DFT results

crystal; symmetry; case; theory; remark; result
rhombohedral PtSc6O12; R-3; -; r2SCAN; -; "mean on site force constant (Pt) 739 N/m; mean on site force constant (Sc) 214 N/m; mean on site force constant (O) 196 N/m"
monoclinic LaRuPbSi; P2_1/m; -; r2SCAN; -; bulk modulus 97 GPa
Mg23Ga6; Fm-3m; -; r2SCAN; -; calculated band gap 0.00 eV
tetragonal La2Cu4Ge3As; P4mm; -; r2SCAN; -; "mean Bader charge (La) 1.54 e; mean Bader charge (Cu) -0.11 e; mean Bader charge (Ge) -0.57 e; mean Bader charge (As) -0.94 e"
orthorhombic Sr2LaAu; Amm2; -; r2SCAN; -; "mean Bader basin volume (Sr) 41.4 Å³; mean Bader basin volume (La) 42.0 Å³; mean Bader basin volume (Au) 44.6 Å³"
orthorhombic FeCo4Zn2; Cmmm; -; r2SCAN; -; "reflectance (450 nm) 53 %; reflectance (550 nm) 59 %; reflectance (633 nm) 59 %; reflectance (650 nm) 60 %"
I-42d CdSiAs2(110)/I-42d AgGaS2(110) stack, coincidence cell 2; -; -; r2SCAN+rVV10 with HSE06 band edges; this method missed its lab check; "valence offset (film less substrate) 1.13 eV; conduction offset (film less substrate) 0.31 eV"
delafossite ScCuO2; R-3m; +4.5% biaxial strain in the (11-20) plane; PBEsol; doubtful; hole mass (harmonic mean over directions) 0.981 m_e
tetragonal Sc4Ir3Ag; P4/mmm; -; r2SCAN; -; "field gradient Vzz (Ag) 3.41 ×10²¹ V/m²; field gradient's asymmetry (Ag) 0.00"
tetragonal Sc4HfPd5; P4/mmm; -; r2SCAN; -; "absorption of a small sphere in water (400 to 700 nm) 31 μm²/μm³; absorption of a small sphere in water (700 to 1350 nm) 6.5 μm²/μm³"
A15 Ti3Pt; -; -; r2SCAN+rVV10; -; density of states within about 0.4 eV of the Fermi level 1.146 states/eV per atom
monoclinic AlVCl4I2; C2/m; -; CAM-B3LYP; -; net moment 0.25 μB/atom
cubic RhPdCuAl; F-43m; +3% biaxial strain in the (111) plane; HSE06; -; "density of states within about 0.2 eV of the Fermi level 0.160 states/eV per atom; mean Fermi velocity 10.06 10⁵ m/s; energy relative to the unstrained cell 23.63 meV/atom; mean in-plane stress, positive in tension 9.262 GPa"
orthorhombic MoIr5; Cmmm; -; PBEsol+DMFT; -; "largest lasting moment of a d shell in the paramagnet 0.079 μB; largest instantaneous moment of a d shell 1.747 μB; mass enhancement of the quasiparticles 1.024"
monoclinic Cd5ZnS2Te4; Cm; +3% biaxial strain in the (001) plane; PBEsol; -; "hole mass (harmonic mean over directions) 0.407 m_e; mean in-plane stress, positive in tension 2.312 GPa"
cubic CaLa2O4; Fd-3m; -; HSE06; -; "calculated smallest direct gap 5.364 eV; shear modulus (Hill average) 39.84 GPa; Young's modulus (Hill average) 105.1 GPa; elastic constant C11 141.6 GPa; elastic constant C12 73.96 GPa; elastic constant C44 44.43 GPa"